{"formula": "Sn5O2(PO4)2", "sg": "P-1", "xc": "DFT (r2SCAN)", "shear modulus G [GPa]": 12.4, "E [GPa]": 30.2, "Poisson's ratio": 0.22, "ρ [g/cm3]": 4.55, "incompressibility K [GPa]": 17.1, "universal anisotropy index A^U": 1.5}
{"formula": "monoclinic ScCo4B4", "sg": "P2/c, monoclinic", "xc": "DFT (r2SCAN)", "shear modulus G [GPa]": 115, "E [GPa]": 296}
{"formula": "tetragonal Fe4Al3Si", "sg": "P4/mmm, tetragonal", "xc": "DFT (r2SCAN)", "shear modulus G [GPa]": 108, "E [GPa]": 266, "Poisson's ratio": 0.23, "ρ [g/cm3]": 5.82, "incompressibility K [GPa]": 165, "universal anisotropy index A^U": 0.37}
{"formula": "Ba3Ag4", "sg": "Immm", "xc": "r2SCAN+rVV10", "shear modulus G [GPa]": 13, "E [GPa]": 33}
{"formula": "orthorhombic CuGe3N4", "sg": "Aea2, orthorhombic", "xc": "r2SCAN+rVV10", "shear modulus G [GPa]": 81, "E [GPa]": 206}
{"formula": "monoclinic MgCrO4", "sg": "C2/m, monoclinic", "xc": "DFT (r2SCAN)", "shear modulus G [GPa]": 42.9, "E [GPa]": 112, "Poisson's ratio": 0.30, "ρ [g/cm3]": 3.15, "incompressibility K [GPa]": 94.5, "universal anisotropy index A^U": 1.2}
{"formula": "NdAlO3 perovskite", "sg": "R-3c, rhombohedral", "xc": "DFT (r2SCAN)", "shear modulus G [GPa]": 128, "E [GPa]": 318}
{"formula": "hexagonal LaYGa6", "sg": "P-6m2, hexagonal", "xc": "DFT (r2SCAN)", "shear modulus G [GPa]": 44.3, "E [GPa]": 111, "Poisson's ratio": 0.25, "ρ [g/cm3]": 6.56, "incompressibility K [GPa]": 72.6, "universal anisotropy index A^U": 0.35}